Computed values

With r²SCAN+rVV10, we obtain for C6H8Na2O11S2 in P-1 a bulk modulus K of 28 GPa.
With RPA, we obtain for antifluorite Li2O (r2SCAN-optimized structure) a bulk modulus K of 87 GPa. When it is measured, the bulk modulus is 90 GPa (anti-fluorite).
With r2SCAN, we obtain for NiAuSn2 in P-3m1 a bulk modulus K of 110 GPa.
Calculations on Fe2Ni3Ir2 in C2/m with r2SCAN yield a bulk modulus K of 235 GPa.
With r2SCAN, we obtain for Ba2Ir2Ga5 in P4/mmm a bulk modulus K of 58 GPa.
With r2SCAN, we obtain for Mg3Cu7Zn2 in R-3m a bulk modulus K of 105 GPa.
Calculations on CaCu2Zn3O6 in P31m with PBEsol yield a bulk modulus K of 130 GPa.
Calculations on Ti5O8 in P1 with r²SCAN+U yield a bulk modulus K of 127 GPa.